Computed values

Compound, Functional, Unit cell volume [Å³], Number of formula units Z, Volume per atom [Å³]
β-NbPt3, "PET-MAD (a learned potential that was trained on r²SCAN), at its own relaxed structure and not DFT's", 250.4, 4, 15.65